{"formula": "trigonal PdAuCuSn2(11-20) slab", "sg": "#156", "case": "6.6 Å thick", "xc": "r2SCAN", "remark": "doubtful", "DOS within ~0.2 eV of E_F [states/eV per atom]": 0.473}
{"formula": "orthorhombic BaCa", "sg": "#51", "xc": "r2SCAN", "CIELAB lightness L*": 78, "CIELAB a*": 0.00, "CIE b*": -2, "CIE 1976 a,b chroma": 2}
{"formula": "rhombohedral BaCa6O(AsO4)4", "sg": "#166", "xc": "r2SCAN", "abs(C_Q) for Ca [MHz]": 2.87, "highest ν_NQR(Ca) [MHz]": 0.612}
{"formula": "orthorhombic Nb", "sg": "#66", "xc": "r2SCAN", "Nb–Nb nearest-neighbor distance [angstrom]": 2.83}
{"formula": "triclinic RbCeCuCl6", "sg": "#2", "xc": "r2SCAN+rVV10", "closest Cu–Cl contact distance [angstrom]": 2.35, "closest Ce–Cl contact distance [angstrom]": 2.62, "closest Rb–Cl contact distance [angstrom]": 3.24}
{"formula": "rhombohedral RbAuF6", "sg": "#148", "case": "valence-band holes", "xc": "HSE06 + SOC", "remark": "The holes are so heavy that they may hop rather than move in bands, which the calculation assumes", "Seebeck coefficient (1e+18 cm⁻³ doping, 900 K) [μV K⁻¹]": 857, "Seebeck coefficient (1e+19 cm⁻³ doping, 900 K) [μV K⁻¹]": 658, "Seebeck coefficient (1e+20 cm⁻³ doping, 900 K) [μV K⁻¹]": 460, "Seebeck coefficient (1e+21 cm⁻³ doping, 900 K) [μV K⁻¹]": 257}
{"formula": "La2IrCu3Sn4", "sg": "P-4m2", "xc": "r2SCAN", "La 5d projected DOS at the Fermi level (states/eV per La atom)": 0.61, "La 4f projected DOS at the Fermi level (states/eV per La atom)": 0.10, "Ir 5d projected DOS at the Fermi level (states/eV per Ir atom)": 0.96, "Cu 3d projected DOS at the Fermi level (states/eV per Cu atom)": 0.10, "Sn 5s projected DOS at the Fermi level (states/eV per Sn atom)": 0.063, "Sn 5p projected DOS at the Fermi level (states/eV per Sn atom)": 0.33}
{"formula": "rhombohedral NaMoCl6", "sg": "#148", "case": "+1% axial strain in the [0001] direction", "xc": "OFR2", "magnetization M [Bohr magnetons per atom]": 0.12}
{"formula": "monoclinic RbSb2", "sg": "#12", "xc": "HSE06 + SOC", "Seebeck coefficient S (undoped, DOS scattering, 600 K) [μV K⁻¹]": -129, "Seebeck coefficient S (undoped, DOS scattering, 900 K) [μV K⁻¹]": 23}
{"formula": "Tb2CoGa8", "sg": "P4/mmm", "xc": "r2SCAN", "R(450 nm) [%]": 61, "R(550 nm) [%]": 62, "R(633 nm) [%]": 64, "R(650 nm) [%]": 64}
{"formula": "monoclinic Co2Pt4Ni3(001) slab", "sg": "#12", "case": "12.8 Å thick", "xc": "HSE06", "workfunction [eV]": 4.54}
{"formula": "VIr5", "sg": "Cmmm", "xc": "r2SCAN", "worst-axis resistivity scaling figure of merit ρ_0 × λ [×10⁻¹⁶ Ω m²]": 14.0}
{"formula": "hexagonal YV6Sn2Ge4", "sg": "#191", "xc": "r2SCAN", "principal EFG component V_zz at the Y site [×10²¹ V/m²]": -2.77, "EFG asymmetry (Y)": 0.00, "principal EFG component V_zz at the V site [×10²¹ V/m²]": 5.22, "EFG asymmetry (V)": 0.81, "abs(C_Q) for V [MHz]": 6.56, "highest ν_NQR(V) [MHz]": 1.31}
{"formula": "monoclinic KCu2H3S2O10", "sg": "#12", "xc": "r2SCAN", "elastic constant C46 [GPa]": 2.4}
{"formula": "orthorhombic Nb12VSn3", "sg": "#47", "xc": "r2SCAN", "modulus of the V atomic spin moment with SO coupling [μ_B]": 0.87, "total m_s (with SOC) [μB per formula unit]": 0.09}
{"formula": "tetragonal Rh2MoO6", "sg": "#136", "xc": "r2SCAN", "G-modulus [GPa]": 68.2, "Young's modulus [GPa]": 188, "Poisson's ratio": 0.38, "calculated density [g/cm^3]": 6.85, "bulk modulus of elasticity [GPa]": 251, "universal elastic anisotropy (A_U)": 11}
{"formula": "rhombohedral NiSiF6", "sg": "#148", "xc": "r2SCAN+U", "ΔE_hull [meV per atom]": 0.0, "calculated density [g/cm^3]": 3.86}
{"formula": "cubic LiYPtSn", "sg": "#216", "xc": "r2SCAN+rVV10", "K_0 [GPa]": 106}
{"formula": "KZnScF6", "sg": "Imma", "xc": "r2SCAN", "ΔE_hull [meV per atom]": 59, "E_coh per atom [eV atom⁻¹]": 4.71, "calculated density [g/cm^3]": 2.93}
{"formula": "glassy Si-Al-O-N (cation ratio Si:Al = 52:48, N/(N+O) = 0.08)", "xc": "r2SCAN+rVV10", "remark": "a learned potential made the glass", "mass density (ρ) [g/cm^3]": 2.730, "Young's modulus [GPa]": 112.924, "⟨CN_cation⟩": 4.173, "average bond length d_avg [angstrom]": 1.724, "E_form [eV atom⁻¹]": -2.869}
{"formula": "Ba3LaTi4O12", "sg": "P4/mmm", "xc": "r2SCAN+U", "g(E_F) [per eV per atom]": 0.15}
{"formula": "D019 MoIr3", "case": "lutetium substituting for molybdenum, 1 of 6 replaced", "xc": "TPSS", "remark": "doubtful: it includes the strain energy of another functional's geometry", "substitution energy E_sub [eV]": -1.26}
{"formula": "cubic Ba6HfO8", "sg": "#225", "xc": "r2SCAN", "K_0 [GPa]": 80}
{"formula": "orthorhombic Ba3TaF11", "sg": "#36", "case": "element: F, temperature: 800, vacancies: 0", "xc": "PET-MAD corrected by r2SCAN+rVV10, by classical dynamics", "remark": "an upper limit", "log D_tr (or upper bound) for F in the ideal lattice from DFT-corrected MLIP MD at T = 800 K [cm²/s]": -6.98, "log F-ion conductivity (or upper bound) of the defect-free crystal at 800 K [log₁₀ of S/cm]": -2.45}